r2SCAN predicts that intermetallic Ti4Ag3 (I4/mmm) has an interband ε2 (3 eV) of 11 and an interband ε2 (5 eV) of 5.4.
HSE06 gives a random substitutional alloy of La3Ir0.25Sb0.75O7 (Cmcm) a calculated band gap of 1.92 eV.
r2SCAN+rVV10 predicts that bismuth indium selenide (Bi3InSe6) (Cmc2_1) has an elastic constant (C11) of 85.3 GPa, an elastic constant (C12) of 25.3 GPa, an elastic constant (C13) of 42.6 GPa, an elastic constant (C22) of 70.6 GPa, an elastic constant (C23) of 32.5 GPa and an elastic constant (C33) of 75.8 GPa.
HSE06+D3(BJ) predicts that La4PdCuZn2 (P-6m2) (remark: doubtful: it relaxed to a cell whose proportions differ from the given one's by over 8%) has a formation energy of -0.32 eV per atom.
evGW0@r2SCAN gives C12H6N2O2S2 (P2_1/c) (6 GPa) a calculated smallest direct gap of 2.062 eV.
r2SCAN predicts that scandium palladium telluride (ScPd5Te) (P4/mmm) has an interband ε2 (0.5 eV) of 45, an interband ε2 (0.75 eV) of 34, an interband ε2 (1 eV) of 25, an interband ε2 (1.25 eV) of 40, an interband ε2 (1.5 eV) of 45 and an interband ε2 (2 eV) of 27.
r2SCAN+SOC predicts that thallium holmium sulfide (TlHoS2) (R-3m) has a undoped Seebeck coefficient (900 K) of 367 μV/K.
HSE06 predicts that bismuth gallium oxide (Bi6GaO12) (R-3) has a calculated gap of one spin of 3.80 eV.
r2SCAN gives calcium zinc oxide (Ca5ZnO6) (C2/m) an elastic constant (C46) of -11.2 GPa.
r2SCAN predicts that Y2Si2O7 (Fd-3m) has a calculated band gap of 5.54 eV.
r2SCAN+U predicts that double perovskite Ba2MnWO6 (T = 600 K) has a cubic forces at classical thermal displacements percent of harmonic of 23, a four phonon percent of heat carrying phonons scattering of 21 and a tunnelling percent of conductivity of 20.
r2SCAN+rVV10 predicts that amorphous Zr54Si35Hf11 oxide (remark: a learned potential made the glass) has a harmonic heat capacity (500 K) of 0.577 J/(g K) and a harmonic heat capacity (600 K) of 0.603 J/(g K).
r2SCAN predicts that NbV2Sb (Ama2) has a plasma frequency of 1.63 eV, a rms Fermi velocity of 2.05 ×10⁵ m/s, a resistivity times mean free path of 41.0 ×10⁻¹⁶ Ω m², a lowest plasma frequency of 1.59 eV, a highest plasma frequency of 1.70 eV and a resistivity times mean free path along best axis of 38.3 ×10⁻¹⁶ Ω m².
r2SCAN with HSE06 band edges gives an In-on-Bi antisite (InBi) in bismuth indium molybdenum oxide (Bi3InMo2O12) (C2/c) (Wyckoff position 4e at (0, 0.16, 0.25)) a unpaired electrons (charge +4) of 2, a unpaired electrons (charge +3) of 1, a unpaired electrons (charge +2) of 0.00, a unpaired electrons (charge 0) of 0.00, a unpaired electrons (charge -1) of 1 and a unpaired electrons (charge -2) of 0.00.
r2SCAN predicts that Sc2AuS (Cmcm) has a bulk modulus of 106 GPa.
r2SCAN gives strontium magnesium gallium germanide (Sr2MgGa3Ge4) (P-4m2) an electrons per atom (filled shells, Ga 4s) of 1.2, a band centre from the Fermi level (filled shells, Ga 4s) of -6.97 eV, an electrons per atom (filled shells, Ga 4p) of 2.2, a band centre from the Fermi level (filled shells, Ga 4p) of -4.36 eV, an electrons per atom (filled shells, Ge 4s) of 1.5 and a band centre from the Fermi level (filled shells, Ge 4s) of -8.57 eV.